{"formula": "B3 MgTe", "xc": "r2SCAN with the gap of HSE06, with independent particles", "maximum principal index of refraction at λ = 1550 nm": 2.28}
{"formula": "AgZnGaS3", "sg": "Cm", "xc": "r2SCAN with the gap of HSE06, with independent particles", "maximum principal index of refraction at λ = 1550 nm": 2.44}